Simulation summary

Formula & Symmetry & System & Method & Remark & Result \\
\hline
aluminium arsenide & - & interstitial nitrogen ($\mathrm{N_{i}}$) diffusion, neutral, unpaired electrons: 1 & RPA+ on HSE06's orbitals & The program warned of lost_moment & activation energy for 3D migration 1.72 eV \\
CaGd$_4$ON$_4$ & #87 & - & r2SCAN & - & heat of formation -2.03 eV per atom \\
TiO$_2$(101) [I4$_1$/amd] on a LaAlO$_3$(110) [Pm-3m] substrate & - & - & r2SCAN+rVV10 & - & work of separation (WoS) 1.64 J/m2; minimum distance across the interface d$_{min}$ 1.88 angstrom; interface dipole potential 1.00 eV \\
Fe$_4$BiSb$_{12}$ & #204 & - & r2SCAN & - & average Bader volume of Fe 13.6 Å³; average Bader volume of Bi 27.9 Å³; average Bader volume of Sb 26.5 Å³ \\
TlPb$_2$Ta$_3$O$_{10}$ & #123 & - & r2SCAN & - & ΔE$_{hull}$ 51 meV atom⁻¹; cohesive energy of the solid 6.21 eV per atom; density ρ 9.26 g cm⁻³; DFT+SOC formation energy -2.401 eV per atom \\
Ta$_2$Bi & #129 & - & rev-vdW-DF2 & - & heat of formation 0.05 eV per atom \\
La(CN$_2$)F & #63 & holes & r2SCAN + SOC & - & 900 K Seebeck coefficient when doped to 1e+18 carriers per cubic centimeter 646 uV/K; 900 K Seebeck coefficient when doped to 1e+19 carriers per cubic centimeter 448 uV/K; 900 K Seebeck coefficient when doped to 1e+20 carriers per cubic centimeter 256 uV/K; 900 K Seebeck coefficient when doped to 1e+21 carriers per cubic centimeter 102 uV/K \\
K$_6$MoBr$_{12}$ & #148 & - & r2SCAN+rVV10 & - & heat of formation -1.32 eV per atom \\
CaAl2Te4 & I422 & - & PBEsol & - & lowest optical-branch frequency at the BZ center (negative for an imaginary mode) 48.71 cm-1; mean electronic dielectric constant ε$_∞$ 8.995; mean coefficient of linear thermal expansion at room temperature 17.10 ppm/K; α$_{⊥c}$(300 K) 19.72 ppm/K; linear thermal expansion coefficient parallel to the c axis at room temperature 11.86 ppm/K; mode-averaged Grüneisen parameter at room temperature 1.183 \\
neodymium metaborate & #15 & - & HSE06 & 4f levels left out & calculated electronic band gap 7.38 eV \\
Ba4SrMo3O12 & Immm & - & r2SCAN+U shifted to the HSE06 gap & - & calculated absorption onset relative to the band gap 0.80 eV; E$_{onset}$ (direct absorption, α = 10/μm) 1.75 eV; direct optical absorption coefficient α at λ = 589 nm 9.8 per μm; η$_{max}$ of an ideal 0.5 μm thick solar cell (direct transitions only) 14.1 % \\
Cu$_3$In & #12 & aluminum dopant on an indium site, 1/8 substitution & r2SCAN & - & unit-cell edge length a 5.397 angstrom; b-axis length 5.392 angstrom; lattice parameter c 7.950 angstrom; mean dopant-site bond length (CN = 12) 2.604 angstrom; change in average atomic volume -1.525 % \\